[r2SCAN meta-GGA] F6 H1 Hg1 Na2 in Pnnm, no. 58: magnetisation = 0.088 T